DFT results

Crystal & Space group & Method & Result \\
\hline
CrSn2F6 & P-1 & r2SCAN+U+rVV10 & C44 18.9 GPa; C55 19.8 GPa; C66 15.6 GPa; C14 3.5 GPa; C15 -4.9 GPa; C16 4.0 GPa \\
C$_{12}$H$_{16}$N$_{2}$O$_{12}$ & #2 & r2SCAN+rVV10 & C24 -6.5 GPa; C25 3.3 GPa; C26 4.0 GPa; C34 9.1 GPa; C35 19.7 GPa; C36 5.9 GPa \\
SrZnMn(PO4)2 & P-1 & r2SCAN+U & C44 47.9 GPa; C55 40.9 GPa; C66 46.5 GPa; C14 11.9 GPa; C15 15.3 GPa; C16 7.5 GPa \\
ZnInCrS4 & Imma & DFT-r2SCAN & C44 49.6 GPa; C55 49.7 GPa; C66 27.5 GPa \\
K$_{5}$ReO$_{6}$ & #12 & DFT-r2SCAN & C46 -3.1 GPa \\
Mn$_{2}$TiSb & #225 & DFT-r2SCAN & C11 108 GPa; C12 96.4 GPa; C44 76.7 GPa \\
NiS3O9 & Cc & r2SCAN+U & C11 44.3 GPa; C12 19.9 GPa; C13 17.4 GPa; C22 48.8 GPa; C23 19.6 GPa; C33 71.5 GPa \\
Zr$_{2}$RhGa$_{3}$ & #8 & DFT-r2SCAN & C46 7.1 GPa \\
AuTeBr$_{8}$ & #2 & r2SCAN+rVV10 & C24 2.4 GPa; C25 0.2 GPa; C26 -2.0 GPa; C34 1.3 GPa; C35 0.2 GPa; C36 0.5 GPa \\
Ca$_{2}$CrN$_{2}$ & #12 & DFT-r2SCAN & C11 162 GPa; C12 49.1 GPa; C13 46.9 GPa; C22 181 GPa; C23 50.9 GPa; C33 159 GPa \\
Gd$_{3}$ScO$_{6}$ & #148 & DFT-r2SCAN & C15 8.4 GPa \\
Y$_{2}$CoGeO$_{6}$ & #14 & r2SCAN+U & C46 -0.9 GPa \\